At the r2SCAN+rVV10 level, RhTe$_{6}$Br$_{3}$ in R$\bar{3}$c shows a mean on-site interatomic force constant (IFC) for Rh of 219 N/m, a mean on-site interatomic force constant (IFC) for Te of 117 N/m and a mean on-site interatomic force constant (IFC) for Br of 40 N/m. At the r2SCAN meta-GGA level, the strontium silver zinc silicide Sr$_{2}$AgZn$_{4}$Si$_{3}$ in P$\bar{4}$m2 shows a lightness in the CIE L*a*b* color space of 75, an a* of -2, a b* of -5 and a chroma C* of 5. At the r2SCAN meta-GGA level, the calcium aluminum phosphide Ca$_{3}$AlP$_{3}$ in Pnma (absolute temperature 600 K) shows an ω at 50% κ$_{ph}$ accumulation of 73 cm-1 and an ω at 90% κ$_{ph}$ accumulation of 197 cm-1. According to r2SCAN with HSE06 band edges, Cl on O's site in In2O3 in Pbcn (site 8d at 0.15 0.39 0.4, in the growth that favours it most) (remark: further charges may be stable) has a charge-state 0 formation energy (E$_{F}$ at the VB maximum) of 1.47 eV. At the SevenNet-l3i5 (machine-learned potential) level, α-PdTi (under +3.38% shear between [001] and [100]) shows a lowest q = 0 optical phonon frequency ν$_{opt}$ (minus sign if imaginary) of 68.16 cm-1. According to r2SCAN meta-GGA, the strontium manganese iron carbide SrMnFeC$_{2}$ in I$\bar{4}$m2 has a magnitude of e²qQ/h at the Mn site of 69.0 MHz, a highest ν$_{NQR}$(Mn) of 20.7 MHz, an EFG V$_{zz}$ (Fe) of 4.91 ×10²¹ V/m², an asymmetry parameter of the electric field gradient at Fe of 0.00, an EFG V$_{zz}$ (C) of 2.00 ×10²¹ V/m² and an asymmetry parameter of the electric field gradient at C of 0.43. At the r2SCAN meta-GGA level, the hafnium copper carbide Hf$_{2}$CuC in Cmcm shows a plasma energy ħω_p of 3.38 eV, a square root of the mean-square Fermi velocity of 3.72 ×10⁵ m/s, a ρλ of 17.9 ×10⁻¹⁶ Ω m², a lowest Drude plasma frequency of 2.98 eV, a max. plasma freq. of 4.02 eV and a product of resistivity and electron mean free path along the most favourable axis of 13.9 ×10⁻¹⁶ Ω m². At the vdW-DF-cx level, SrMoS4 in I41/amd (+4.5% biaxial strain in the (001) plane, other dimensions held) shows a hole effective mass m$_{h}$* harmonically averaged over directions of 2.232 m_e. At the PBEsol+DMFT level, TaNbAsP in Pmm2 shows a maximum dynamically screened moment of a d shell in the paramagnetic state of 0.066 Bohr magnetons, a max. instantaneous d moment of 1.726 Bohr magnetons and a QP mass enhancement of 1.045. At the DFT (PBEsol) level, the lead cadmium tin telluride PbCdSnTe$_{3}$ in P3m1 shows a lowest q = 0 optical phonon frequency ν$_{opt}$ (minus sign if imaginary) of 51.78 cm-1. According to r2SCAN meta-GGA, scheelite-type ReKO$_{4}$ (absolute temperature 300 K) has a 3rd-order/2nd-order force ratio in percent for thermal displacements with classical statistics of 14. At the r2SCAN+rVV10 level, the sodium magnesium silicide Na$_{2}$MgSi in F$\bar{4}$3m shows a lattice contribution to the thermal conductivity along a at 300 K (Boltzmann transport, r2SCAN functional) of 1.94 W/(m K), a lattice thermal cond. κ$_{latt}$ ∥ b (T = 300 K, r2SCAN, Boltzmann eq.) of 1.94 W/(m K), a c-axis lattice thermal conductivity at 300 K from the Boltzmann transport equation with r2SCAN of 1.94 W/(m K), a cutoff MFP giving half of the total lattice thermal conductivity at 300 K by the BTE with the r2SCAN meta-GGA of 11.1 nm, a mean κ$_{lat}$ at 300 K with no phonon–isotope scattering (r2SCAN phonon BTE) of 1.95 W/(m K) and a τ$_{4ph}$⁻¹/τ$_{tot}$⁻¹ for heat-carrying modes (r2SCAN-BTE, T = 300 K) of 11.4 %. According to r2SCAN meta-GGA, Sc$_{2}$TiPd$_{9}$ intermetallic in P4/mmm has a Sc 3d partial density of states at the Fermi level per eV per Sc atom of 0.37, a Ti 3d partial density of states at the Fermi level per eV per Ti atom of 0.75 and a Pd 4d partial density of states at the Fermi level per eV per Pd atom of 0.31. According to HSE06 hybrid DFT, the tungsten cobalt germanide WCoGe in P6$_{3}$mc has a theoretical band gap of 0.0 eV. At the r2SCAN+rVV10 level, SrBiSb in P21/m shows a number of electrons in occupied 5p states per Sb atom of 3.9 and an occupied Sb 5p band center relative to the Fermi level of -2.90 eV. At the r2SCAN meta-GGA level, Ni2Pd8Zn in C2/m shows a number of electrons in occupied 3d states per Ni atom of 8.6, an occupied Ni 3d band center relative to the Fermi level of -2.30 eV, a number of electrons in occupied 4d states per Pd atom of 9.4, an occupied Pd 4d band center relative to the Fermi level of -2.74 eV, a number of electrons in occupied 3d states per Zn atom of 10 and an occupied Zn 3d band center relative to the Fermi level of -7.02 eV. According to PET-MAD-S 1.6 (machine-learned potential), a neutral Mo antisite on the S site (MoS) (site 2 of 4) in zirconium tantalum molybdenum sulfide ZrTaMo$_{2}$S$_{8}$ in P$\bar{6}$m2 (vs. pure elements, 36 atoms/cell) (remark: doubtful: it includes the strain energy of another functional's geometry) has a defect formation enthalpy ΔH$_{f}$ of 3.6 eV. According to r2SCAN meta-GGA, Ti2MoVN4 in P3m1 has a mean density of states in a window of roughly ±0.2 eV centred on E$_{F}$ of 0.438 states/eV per atom, a spin polarisation near the Fermi level of -13.03 % and a highest spin magnetic moment among all atomic sites of 0.757 Bohr magnetons. According to r2SCAN+rVV10 shifted to the HSE06 gap, SeF in P1 has a theoretical absorption onset energy minus bandgap of 0.25 eV, an energy at which direct absorption first reaches 10 per micrometre of 2.83 eV, an optical absorption coefficient for vertical transitions at a wavelength of 589 nm of 0.00 per μm and an ideal solar cell efficiency for a 0.5 μm thick absorber with direct absorption only of 9.7 %. According to HSE06 + SOC, holes in BaZnB2O5 in C2 has a thermopower S with 1e+18 carriers/cm³ at 900 K of 817 uV/K, a thermopower S with 1e+19 carriers/cm³ at 900 K of 618 uV/K, a thermopower S with 1e+20 carriers/cm³ at 900 K of 420 uV/K and a thermopower S with 1e+21 carriers/cm³ at 900 K of 220 uV/K. At the HSE06 hybrid DFT level, Cd-site Au (AuCd) in beryllium cadmium telluride BeCd$_{4}$Te$_{5}$ in I$\bar{4}$ (1/12 substitution) shows a theoretical maximum bandgap in the neighbourhood of the Fermi energy of 1.647 eV and a theoretical energy gap between occupied and unoccupied states of 0.000 eV. According to r2SCAN meta-GGA, MnCuAl2 in P4/mmm has a shear modulus G of 66 GPa. At the r2SCAN+rVV10 level, the thallium gadolinium iodide Tl$_{3}$GdI$_{6}$ in C2 shows a number of electrons in occupied 5p states per I atom of 5.3 and a normalized first moment of the occupied I 5p projected density of states about the VBM of -1.68 eV. According to r2SCAN meta-GGA, TaNb$_{3}$V intermetallic in C2/m has a plasma energy ħω_p of 4.15 eV, a square root of the mean-square Fermi velocity of 3.30 ×10⁵ m/s, a ρλ of 10.4 ×10⁻¹⁶ Ω m², a lowest Drude plasma frequency of 3.98 eV, a max. plasma freq. of 4.46 eV and a product of resistivity and electron mean free path along the most favourable axis of 8.95 ×10⁻¹⁶ Ω m². According to r2SCAN with HSE06 band edges, Li on Mg's site in MgBeS2 in I-42d has a ZPL energy for electron capture by the 0 charge state of 3.18 eV, a lattice relaxation energy for electron capture by the 0 charge state of 0.69 eV, a mean phonon energy E$_{ph}$ for capture of an electron by the 0 charge state of 46 meV, a Huang–Rhys factor S (lower bound, electron capture, q = 0) of 15.1, a classical ΔE$_{b}$ for nonradiative electron capture at charge 0 of 2.23 eV and a luminescence band maximum for radiative capture of an electron by the defect with charge 0 of 2.49 eV. According to AM05, a neutral Cd vacancy defect (VCd) in lead cadmium tin telluride Pb$_{2}$CdSnTe$_{4}$ in P4mm (vs. pure elements, 32 atoms/cell) (remark: doubtful: it includes the strain energy of another functional's geometry) has a defect formation enthalpy ΔH$_{f}$ of 1.1 eV. At the r2SCAN meta-GGA level, a (100) slab of yttrium nickel silicide YNiSi in Pnma (terminated by Y over NiSi) shows a displacement of surface yttrium atoms away from the middle of the slab of -0.21 Å. According to HSE06 hybrid DFT, a (111) slab of bismuth palladium oxide Bi$_{2}$PdO$_{4}$ in P4/ncc (terminated by a half-occupied layer of Bi over O, O, BiPdO, O, a half-occupied layer of Bi and O, from the bulk band edges) has a surface electron affinity (EA) of 2.9 eV. At the r2SCAN meta-GGA level, the hafnium aluminum silicide Hf$_{2}$AlSi$_{3}$ in Amm2 shows a lightness in the CIE L*a*b* color space of 76, an a* of -1, a b* of -1 and a chroma C* of 1. At the r2SCAN meta-GGA level, NdRhSn intermetallic in P$\bar{6}$2m shows a shear modulus G of 34 GPa and an elastic modulus of 93 GPa. At the r2SCAN meta-GGA level, a (21$\bar{3}$1) slab of scandium iron germanide ScFeGe in P$\bar{6}$2m shows a surface energy γ of 1.6 J/m². According to r2SCAN+rVV10, FrCu3SeS in P3m1 has an EFG V$_{zz}$ (Se) of 8.59 ×10²¹ V/m², an asymmetry parameter of the electric field gradient at Se of 0.00, an EFG V$_{zz}$ (S) of 1.79 ×10²¹ V/m², an asymmetry parameter of the electric field gradient at S of 0.00, a magnitude of e²qQ/h at the S site of 3.01 MHz and a highest ν$_{NQR}$(S) of 1.50 MHz.